Nb$_{3}$Ir (No. 223) by DFT (r2SCAN) => DOS at E$_{F}$ 0.54 per eV per atom
Ir2Ni2Ge3Si (Pm) by DFT (r2SCAN) => lattice constant a 5.245 Å, unit-cell parameter b 3.565 Å, c lattice constant 6.144 Å, mass per unit volume 10.81 g cm⁻³, average nearest-neighbour interatomic distance 2.396 Å, lattice parameter β (conventional cell) 90.25 °
(VO)$_{2}$(SeO$_{3}$)$_{3}$ (No. 14), neutral vanadium vacancy, site 4e at 0.34 0.55 0.65, V-rich by DFT (r2SCAN) => formation energy before geometry optimization 16.34 eV, variation of the total magnetic moment 1 Bohr magnetons
Ba2(BO3)Br (P-3m1), Be on B's site by DD-RSH-CAM (remark: further charges may be stable) => acceptor ionization energy (0/-1) 2.47 eV, acceptor level (0/-1) below E$_{c}$ 4.41 eV
CsLiS (No. 129) by DFT (PBEsol) => formation energy -1.2 eV/atom
Sr$_{3}$Al$_{2}$WO$_{9}$ (No. 164), at 300 K by DFT (r2SCAN) => phonon thermal conductivity 8.4 W/m·K, κ$_{L}$ (isotopically pure) 8.4 W/m·K, phonon thermal conductivity for a grain size of 100 nm 6.2 W/m·K, phononic thermal diffusivity 3.0 mm²/s, isochoric volumetric heat capacity 2.77 MJ/(m³ K), anharmonic linewidth/frequency (heat-capacity-weighted, %) 1.8
MgPdPt$_{3}$ (No. 11) by DFT (r2SCAN) => magnitude of the Pd quadrupole coupling constant 47.7 MHz, max. NQR freq. (Pd) 13.9 MHz
Re$_{6}$CoPd (No. 187) by DFT (r2SCAN) => volume magnetization μ$_{0M}$ 0.023 T, electron spin polarisation at ε$_{F}$ -25 %
3R-WS$_{2}$ (No. 160) by r2SCAN+rVV10 and r2SCAN => Raman shift Δν̃ of the most intense peak 356 cm^-1, integrated intensity of the strongest Raman line as a percentage of the total 56, Raman efficiency (strongest line) 1800 ×10⁻⁹ per cm per sr, total Raman efficiency S$_{tot}$ 3300 ×10⁻⁹ per cm per sr, ⟨ε$_{∞}$⟩ 10.71 [expt.: electronic permittivity = 6.8 (3R, along c, 77 K, derived from reflectance at 0.83 um, liquid-nitrogen temperature)]
Ag$_{2}$GaAl (No. 15) by DFT (r2SCAN) => spectral width of the hyperbolic regime 0.00 eV, average imaginary part of the interband relative permittivity (800–2500 nm) 49
Ru$_{4}$Si$_{3}$ (No. 62), at 600 K by DFT (r2SCAN) => cubic anharmonic force as a percentage of the harmonic force at classical thermal displacements 23, 100 × τ$_{4ph}$⁻¹/τ$_{total}$⁻¹ for heat-carrying modes 13, percentage of lattice thermal conductivity from wave-like tunnelling 34
Na$_{16}$Ba$_{6}$N (No. 229), neutral barium self-interstitial, 46-atom cell, from the pure elements by r2SCAN-L (remark: doubtful: it includes the strain energy of another functional's geometry) => E$_{form}$ 0.8 eV
ScHfRu (Amm2) by DFT (r2SCAN) => interband ε$_{2}$ at 3 eV 15, interband ε$_{2}$ at 5 eV 11
CuIr$_{2}$ (No. 164) by DFT (PBEsol) => lowest zone-center optical phonon frequency (negative if imaginary) 110.1 cm^-1, ρ$_{ph}$(300 K) in the ab plane 6.211 μΩ-cm, phonon-induced electrical resistivity in the c direction at room temperature 5.224 μΩ-cm, electron-phonon coupling constant λ 0.265, electron mean free path at room temperature 10.82 nm
Y$_{6}$Sb$_{3}$Te$_{2}$Se (No. 12) by DFT (r2SCAN) => average distance d$_{avg}$ from Te to the 6 nearest atoms 3.112 Å, average distance d$_{avg}$ from Se to the 6 nearest atoms 2.966 Å
La2RhSe (R-3m), (11-20) surface, 4.1 Å film by PET-OMat-S (machine-learned potential) => surface energy σ 0.7 J/m^2